Task: estimate the r2SCAN+U result for Ca2CrMoO6 (space group P21/c).
Answer: unit cell volume 226.2 Å³ and number of formula units Z 2